First-principles data

a film of ZrSi2(010) on ZrCoBi(110) was studied in r2SCAN+rVV10, where its shortest distance across equals 2.24 Å.
Within r2SCAN+rVV10, a film of Sc2C(0001) on PrB6(111) is found to have a shortest distance across of 2.36 Å and a contact potential of 0.0607 eV.
Within r2SCAN+rVV10, a film of AuZn(110) on SrS(100), lattice match 2 is found to have a shortest distance across of 2.45 Å and an interface dipole of 1.74 eV.
a film of Cu3NbS4(110) on CuBSe2(101) was studied in r2SCAN+rVV10, where its shortest distance across equals 2.20 Å.
a film of PrHg(100) on Bi2MoO6(100) was studied in r2SCAN+rVV10, where its shortest distance across equals 2.22 Å and its interface dipole equals -1.93 eV.
Within r2SCAN+rVV10, P63/mmc Ti(0001) on P63/mmc MoSe2(0001) is found to have a shortest distance across of 2.53 Å and an interface dipole of 0.0896 eV.
Within r2SCAN+rVV10, a film of Cr2AlC(0001) on Cu2ZnGeSe4(103) is found to have a shortest distance across of 2.34 Å and an interface dipole of -0.20 eV.
Within r2SCAN+rVV10, a film of BP(100) on GdInO3(10-10) is found to have a shortest distance across of 1.35 Å and an interface dipole of 1.97 eV.
a film of HfTe5(010) on Mg2Si(111) was studied in r2SCAN+rVV10, where its shortest distance across equals 2.93 Å and its interface dipole equals 0.95 eV.
a film of WN(10-12) on α-W(110), lattice match 3 was studied in r2SCAN+rVV10, where its shortest distance across equals 2.51 Å.
a film of LaZn5(11-21) on BAsO4(100) was studied in r2SCAN+rVV10, where its shortest distance across equals 1.87 Å and its interface dipole equals -1.17 eV.
Within r2SCAN+rVV10, a film of IrO2(100) on MoO3(100) is found to have a shortest distance across of 1.84 Å and an interface dipole of -0.82 eV.